compound	symmetry	system	theory	remark	result
cubic ZrRh2Cu	Fm-3m, No. 225	same cell size and shape as NbRh2Cu	DFT-r2SCAN	-	density of states within about 0.2 eV of the Fermi level 0.825 states/eV per atom; mean Fermi velocity 2.895 10⁵ m/s; Drude plasma energy (mean over directions) 4.398 eV; resistivity times mean free path, ρλ (mean over directions) 10.48 10⁻¹⁶ Ω m²
Zr3PtRh2Zn3	P-62m	-	DFT (LDA)	-	density of states within about 0.2 eV of the Fermi level 0.676 states/eV per atom
monoclinic Hf2PtNiSi4	Pm, No. 6	under biaxial strain of +0.75% in the (001) plane	DFT-PBEsol	-	density of states within about 0.2 eV of the Fermi level 0.299 states/eV per atom; energy relative to the unstrained cell 1.246 meV/atom; mean in-plane stress, positive in tension 1.733 GPa
NbCr3Al2C2	P3m1	-3% biaxial strain in the (0001) plane	r²SCAN+rVV10	doubtful: the average over energy may be far from the value at the Fermi level itself, and can even change the other way	density of states within about 0.2 eV of the Fermi level 0.630 states/eV per atom
Hf2ZnCd	P4/mmm	-	MGGAC	doubtful: the average over energy may be far from the value at the Fermi level itself, and can even change the other way	density of states within about 0.2 eV of the Fermi level 0.764 states/eV per atom
Mg2TaCu	I4/mmm	-	DFT-r2SCAN	-	density of states within about 0.2 eV of the Fermi level 0.537 states/eV per atom
monoclinic MgAuZn	Pm, No. 6	-	HISS	-	density of states within about 0.2 eV of the Fermi level 0.239 states/eV per atom
TiCoCu	I4mm	at 2.5 GPa	TM	-	density of states within about 0.2 eV of the Fermi level 0.696 states/eV per atom; mean Fermi velocity 2.303 10⁵ m/s; spin polarisation near the Fermi level -43.62 %; largest spin moment on one atom 0.877 μB